We ran r2SCAN+rVV10 shifted to the HSE06 gap on LiTlZnTe<sub>2</sub> (space group No. 12) and found that its theoretical energy difference ΔE (absorption onset minus band gap) is 0.29 eV, its photon energy at which the direct absorption coefficient reaches 10 μm⁻¹ is 2.57 eV, its linear absorption coefficient (direct transitions, 589 nm) is 0.62 per μm and its photovoltaic efficiency limit of a 0.5 μm film from direct optical transitions is 17.2 %.
When Ni3O4 (space group Fd-3m) is calculated with r2SCAN, the T<sub>Curie</sub> is 706 K, the molecular-field ordering temperature is 875 K, the Θ<sub>CW</sub> is -821 K and the magnon bandwidth W is 291 meV.
We ran r2SCAN on iron diboride (space group No. 62) and found that its calculated density is 6.07 g/cm^3, its ΔE vs. competing phases is 40 meV per atom and its cohesion energy is 5.80 eV atom⁻¹.
When Pb3GeO8 (space group R-3) is calculated with HSE06, the average volume per atom is 11 Å3/atom.